NiInGe (R-3m) / r²SCAN / unit cell volume (hexagonal axes): 310.5 Å³ / number of formula units Z: 6
Mn3Ga2Al (Cmmm) / r²SCAN / unit cell volume (Z = 2): 168.4 Å³
HfTaF6 (Fm-3m) / LDA (remark: doubtful: a missing or small moment may come from starting with too little spin, or none) / unit cell volume: 536.1 Å³ / number of atoms in the cell: 32
Zr2Ti2C3 (C2/m) / r²SCAN / unit cell volume: 187.6 Å³ / number of formula units Z: 2
LaLu2NbO7 (Cmcm) / MACE-MPA-0 (machine-learned potential) / unit cell volume: 595.2 Å³ / number of atoms in the cell: 44 / volume per atom: 13.53 Å³
AuBPAs (Pmm2, no. 25) / PBEsol / unit cell volume: 64.22 Å³ / number of formula units Z: 1 / volume per atom: 16.06 Å³
InGaZnO4 (R3m) / PET-OMat-S (machine-learned potential) / unit cell volume (hexagonal axes, 21 atoms): 255.7 Å³ / volume per atom: 12.18 Å³
VTiSi4 (P2/c, no. 13) / MACE-MPA-0 (machine-learned potential) / unit cell volume: 158.7 Å³ / number of formula units Z: 2
AlGaIn2As4 (I-42m, no. 121) / PBEsol / unit cell volume (16 atoms): 405.2 Å³
ZnCdSSe (R3m, no. 160) / PET-OMAD-S (machine-learned potential) / unit cell volume (hexagonal axes): 282.2 Å³ / number of formula units Z: 3 / volume per atom: 23.52 Å³
RhAs2O6 (C2/m, no. 12) / r²SCAN / unit cell volume (Z = 2): 185.4 Å³
Na2NiCoAs2 (P-4m2) / PBE / unit cell volume: 108.5 Å³ / number of atoms in the cell: 6 / volume per atom: 18.08 Å³
ZnY2O4 (R3m, no. 160) / PBE / unit cell volume (hexagonal axes): 309.9 Å³ / number of formula units Z: 3
Ba9As2Se6 (Cmcm, no. 63) / r²SCANh / unit cell volume: 2600 Å³ / number of formula units Z: 4
PaOF2 (P6_3/mmc, no. 194) / r²SCAN / unit cell volume (Z = 2): 100.8 Å³
GaAlB4 (Immm, no. 71) / PBEsol / unit cell volume: 107.4 Å³ / number of formula units Z: 2 / volume per atom: 8.954 Å³
PdTe2O6F2 (P-3, no. 147) / r²SCAN+rVV10 / unit cell volume (Z = 1): 151.8 Å³
Os2Th (Fd-3m, no. 227) / r²SCAN / unit cell volume (Z = 8): 455.5 Å³
V2ZrK2O8 (P-3, no. 147) / r²SCAN / unit cell volume (Z = 1): 232.3 Å³
GaInNa2S4 (Amm2, no. 38) / r²SCAN / unit cell volume: 395.6 Å³ / number of formula units Z: 2
Hg4Au3 (I4/mmm, no. 139) / r²SCAN / unit cell volume: 295.0 Å³ / number of formula units Z: 2 / volume per atom: 21.07 Å³
TiMgN2 (Pnma, no. 62) / PET-OMat-S (machine-learned potential) / unit cell volume (Z = 4): 186.8 Å³
B1 InAs / PBE / unit cell volume (8 atoms): 189.8 Å³
C40 NbSi2 (P6222) / MACE-MPA-0 (machine-learned potential) / unit cell volume: 132.1 Å³ / number of atoms in the cell: 9